{"compound": "ordered CoSi0.25Ge0.75", "space_group": "Cm", "method": "r2SCAN", "volume of the conventional unit cell (16 atoms) [Å³]": 199.9, "volume per atom [Å³]": 12.50}
{"compound": "Ag2Y3Zn7", "space_group": "R-3m", "method": "r2SCAN", "volume of the conventional unit cell (hexagonal axes) [Å³]": 662.4, "number of formula units Z": 3}
{"compound": "AgBiF2S", "space_group": "Cmcm", "method": "PBEsol", "volume of the conventional unit cell (Z = 4) [Å³]": 387.4}
{"compound": "B4S4V5", "space_group": "C2/m", "method": "PBE", "volume of the conventional unit cell [Å³]": 300.0, "number of atoms in the cell": 26}
{"compound": "C6CdSe2Tl2", "space_group": "P63mc", "method": "r2SCAN+rVV10", "volume of the conventional unit cell [Å³]": 420.6, "number of atoms in the cell": 22}
{"compound": "Hg4Zn2S3Te3", "space_group": "P3m1", "method": "PBEsol", "volume of the conventional unit cell (12 atoms) [Å³]": 332.0}
{"compound": "beta-ruthenium tetraphosphide", "method": "r2SCAN+rVV10", "volume of the conventional unit cell [Å³]": 232.7, "number of atoms in the cell": 15}
{"compound": "Rb2SnSb2", "space_group": "Ibam", "method": "BEEF-vdW", "volume of the conventional unit cell (Z = 4) [Å³]": 923.4}
{"compound": "CaCs4H4S", "space_group": "I4/m", "method": "r2SCAN+rVV10", "volume of the conventional unit cell [Å³]": 560.4, "number of atoms in the cell": 20, "volume per atom [Å³]": 28.02}
{"compound": "BiGeS4Sb", "space_group": "R3m", "method": "rev-vdW-DF2", "volume of the conventional unit cell (hexagonal axes) [Å³]": 502.3, "number of formula units Z": 3}
{"compound": "Sc2Ti2O7", "space_group": "Fd-3m", "method": "SevenNet-l3i5 (machine-learned potential)", "volume of the conventional unit cell [Å³]": 964.7, "number of atoms in the cell": 88, "volume per atom [Å³]": 10.96}
{"compound": "ordered BaGa2Te0.5Se3.5", "space_group": "Pm", "method": "HSE06", "volume of the conventional unit cell [Å³]": 425.2, "number of atoms in the cell": 14}